Calculated properties

amorphous Si64Al36 oxide
functional: r2SCAN+rVV10
remark: a learned potential made the glass
S_vib(300 K): 1.71 k_B per atom
zero-point energy (ZPE): 100 meV atom⁻¹

Y3NiSn3 (space group Imm2), element: Sn
functional: r2SCAN+rVV10, harmonic
ω_upper/ω_lower of the lowest phonon gap (r2SCAN, 1 if none): 1.11
r2SCAN zero-point vibrational energy: 23.1 meV atom⁻¹
harmonic vibrational entropy at 298 K from r2SCAN: 284.9 J/(mol K)
Sn phonon band center from r2SCAN: 118 cm⁻¹
average force constant of the Sn atoms from the r2SCAN meta-GGA: 119 N/m
RMS displacement of Sn along one axis at 0 K (r2SCAN): 0.0391 Å

BP (space group P6_3mc, no. 186)
functional: r2SCAN, harmonic, at constant volume
harmonic heat capacity at 298 K by r2SCAN: 28.8 J/(mol K)
experiment: BP (cubic, F-43m): heat capacity = 29.6 J/(mol K)

Fe3RuSi4 (space group Im-3m, no. 229)
functional: PBEsol
average linear thermal expansion coefficient at 300 K: 9.081 ppm/K
Grüneisen coefficient at a temperature of 300 K: 2.154
constant-pressure heat capacity at 300 K: 175.44 J/(mol K)
entropy (298.15 K): 169.44 J/(mol K)

NaNiO2 (space group P2_1/c, no. 14), +1.5% shear strain between [100] and [010]
functional: PBEsol+DMFT
γ: 38.216 mJ/(mol K²)

IrCoAl2 (space group P4/mmm), +1% biaxial strain in the (001) plane
functional: PBEsol+DMFT
γ: 5.992 mJ/(mol K²)

Ag5NiSn2 (space group R3m, no. 160)
functional: PBEsol+DMFT
γ: 8.000 mJ/(mol K²)

CrN2 (space group P-6m2, no. 187)
functional: harmonic phonons in HSE06 (as a correction to r2SCAN's)
upper-to-lower edge frequency ratio of the lowest phonon band gap (HSE06, 1 if no gap): 1.27
ZPE (HSE06): 118.6 meV atom⁻¹
vibrational contribution to the entropy at T = 298 K at the HSE06 level: 22.2 J/(mol K)
lattice heat capacity at 298 K from HSE06 harmonic phonons: 38.1 J/(mol K)

CH2HgN5 (space group P2_1/c, no. 14)
functional: r2SCAN+rVV10
constant-volume heat capacity at 50 K: 33.3 J/(mol K)
constant-volume heat capacity at 100 K: 57.6 J/(mol K)
constant-volume heat capacity at 200 K: 85.5 J/(mol K)
constant-volume heat capacity at 298 K: 108.0 J/(mol K)
constant-volume heat capacity at 600 K: 158.4 J/(mol K)
constant-volume heat capacity at 1000 K: 188.1 J/(mol K)

LaY4S6 (space group Cmcm, no. 63)
functional: r2SCAN
E_above_hull: 14 meV atom⁻¹
E_coh: 5.85 eV atom⁻¹
density of states at the Fermi energy: 0.31 per eV per atom
bare Sommerfeld coefficient: 8.0 mJ/(mol K²)
mass density: 4.54 g/cm3

Ba2CaSiO (space group C2/m, no. 12)
functional: PBEsol
average linear thermal expansion coefficient at 300 K: 14.51 ppm/K
Grüneisen coefficient at a temperature of 300 K: 1.295
constant-pressure heat capacity at 300 K: 120.40 J/(mol K)
entropy (298.15 K): 190.90 J/(mol K)

Ti2V2N3 (space group C2/m, no. 12)
functional: PBEsol+DMFT
γ: 13.965 mJ/(mol K²)